| crystal | method | remark | volume change on forming from the elements [%] | heat of formation [eV/atom] | energy above competing phases [eV/atom] |
|---|---|---|---|---|---|
| Ag5Zn8:Ni (4 Ni_Ag per 10 Ag sites) | r²SCAN | it fails the test of stability | -2.78 | -0.0999 | 0.037 |